## MgCuZn3O5 (Imm2)
SevenNet-l3i5 (machine-learned potential) results
unit cell volume (20 atoms): 244.8 Å³

## MnTe (Cmc21)
HSE06 hybrid DFT results
cell volume (8 atoms): 259.6 Å³

## orthorhombic HfN$_2$Zr (Pmmn)
DFT (PBE) results
unit-cell volume: 95.65 Å³
number of formula units Z: 2

## tetragonal MgO$_6$Sr$_2$W
r2SCAN meta-GGA results
cell volume: 247.5 Å³
number of atoms in the cell: 20
volume per atom: 12.37 Å³

## tetragonal As$_8$Hf$_4$Ni$_3$ (P-4m2)
DFT (PBE) results
unit cell volume: 254.4 Å³
number of atoms in the cell: 15

## rock-salt InN (Fm-3m)
DFT-LDA results
conventional cell volume (8 atoms): 100.0 Å³

## Sr2FeO3F (P4/mmm)
r²SCAN+U results
unit cell volume: 199.8 Å³
number of formula units Z: 2
volume per atom: 14.27 Å³

## Li2BaP2 (I4/mmm)
SCAN+rVV10 results
unit cell volume (Z = 2): 196.7 Å³

## rhombohedral F$_3$Pt (R-3c)
HSE06 hybrid DFT results
remark: doubtful: it relaxed to a cell whose proportions differ from the given one's by over 8%
unit cell volume (hexagonal axes): 371.1 Å³
number of formula units Z: 6

## orthorhombic Al$_2$BeO$_4$ (Pnma)
r2SCAN meta-GGA results
cell volume V: 227.4 Å³
number of formula units Z: 4

## Ca4La2AlInO2 (I4/mmm)
HSE06 hybrid DFT results
conventional cell volume (20 atoms): 480.3 Å³
volume per atom: 24.02 Å³

## hexagonal Cd$_{12}$Gd$_3$Mg (P-6m2)
r2SCAN meta-GGA results
unit-cell volume (16 atoms): 371.8 Å³

## triclinic Mo$_3$Nb$_3$W$_2$ (P-1)
PET-OMAD-S (machine-learned potential) results
volume of the conventional unit cell (Z = 1): 129.3 Å³
volume per atom: 16.17 Å³

## rhombohedral ScSe$_2$Tl (R-3m)
DFT (PBEsol) results
unit-cell volume (hexagonal axes, Z = 3): 300.0 Å³

## rhombohedral CoSiTa (R-3m)
r2SCAN meta-GGA results
cell volume (hexagonal axes, 18 atoms): 271.3 Å³

## CdSiBi2 (I-42d)
r2SCAN meta-GGA results
unit cell volume (16 atoms): 538.3 Å³

## monoclinic NbOTi$_2$ (P2$_1$)
r²SCAN+rVV10 results
volume of the unit cell (16 atoms): 216.3 Å³

## delafossite ScCuO2 (R-3m)
r2SCAN meta-GGA results
cell volume V (hexagonal axes, Z = 3): 153.9 Å³

## monoclinic CaCl$_2$HgO (P2$_1$/m)
r²SCAN+rVV10 results
unit-cell volume: 226.6 Å³
number of formula units Z: 2

## orthorhombic O$_3$SiZn (Pmn2$_1$)
r2SCAN meta-GGA results
cell volume V (Z = 2): 131.5 Å³

## trigonal C$_3$GeNbW (P3m1)
BEEF-vdW results
unit cell volume: 79.38 Å³
number of atoms in the cell: 6

## YTiH6 (Fm-3m)
DFT-LDA results
volume of the conventional unit cell: 458.1 Å³
number of atoms in the cell: 32
volume per atom: 14.32 Å³

## orthorhombic AlGaP$_2$ (Ima2)
GFN1-xTB (tight binding) results
unit cell volume: 701.5 Å³
number of atoms in the cell: 32
volume per atom: 21.92 Å³

## Heusler Fe$_2$MnSi
PET-OMATPES (a learned potential that was trained on r²SCAN), at its own relaxed structure and not DFT's results
conventional cell volume (Z = 4): 170.6 Å³
volume per atom: 10.66 Å³

## TlAuP2 (R3m)
DFT (PBEsol) results
unit cell volume (hexagonal axes, 12 atoms): 283.2 Å³
volume per atom: 23.60 Å³

## trigonal PtTe$_5$ (P-3m1)
r2SCAN meta-GGA results
cell volume V (Z = 1): 187.6 Å³

## Li (Im-3m)
DFT (PBE) results
unit-cell volume: 40.34 Å³
number of atoms in the cell: 2

## chalcopyrite CuGaTe$_2$ (I-42d)
DFT (PBEsol) results
volume of the conventional unit cell: 429.6 Å³
number of formula units Z: 4

## monoclinic Cu$_6$Sn (P2$_1$/m)
r2SCAN meta-GGA results
unit cell volume: 943.6 Å³
number of formula units Z: 10

## monoclinic Hf$_2$SSe$_2$Te (Pm)
r²SCAN+D3(BJ) results
unit cell volume: 158.6 Å³
number of formula units Z: 1

## hexagonal MoNb$_2$S$_8$Ta (P-6m2)
rev-vdW-DF2 results
cell volume (Z = 1): 227.8 Å³

## monoclinic GeSSc$_6$Te$_4$ (C2/m)
OFR2 results
volume of the conventional unit cell (Z = 2): 549.2 Å³